Simulation summary

compound, space group, theory, states at the Fermi level [per eV per atom]
CuAg2Zn9, P-1, r²SCAN, 0.21